The complex formed by scandium replacing hafnium and tantalum replacing hafnium in ferroelectric orthorhombic HfO₂ was studied in PBE0 (remark: some electrons of Sc_Hf–Ta_Hf(-6) may be the host's own; Sc_Hf–Ta_Hf(-6) may not be converged; some electrons of Sc_Hf–Ta_Hf(-8) may be the host's own; Sc_Hf–Ta_Hf(-8) may not be converged), where its E(8−/6−) - E_VBM equals 6.34 eV.
Within DD-RSH-CAM, N on C's site in C9H21P (space group P-1) (site 2i at 0.22 0.33 0.44) is found to have an E(0/+) - E_VBM of 3.68 eV, an E_CBM - E(0/+) of 3.93 eV, an E(−/0) - E_VBM of 4.23 eV and an E_CBM - E(−/0) of 3.38 eV.
Tellurium replacing arsenic in monoclinic As3 Ge1 Si2 (space group No. 12) (Wyck. 4i, x/a = 0.04, y/b = 0, z/c = 0.33) was studied in r2SCAN+rVV10 with HSE06 band edges (remark: further charges may be stable), where its E(−/+) - E_VBM equals 1.18 eV and its E_CBM - E(−/+) equals 0.07 eV.
Within r2SCAN+rVV10 with HSE06 band edges, magnesium replacing gallium in cubic ordered Ga₀.₇₅Al₀.₂₅Sb (space group No. 215) is found to have an E(−/0) - E_VBM of 0.02 eV and an E_CBM - E(−/0) of 1.04 eV.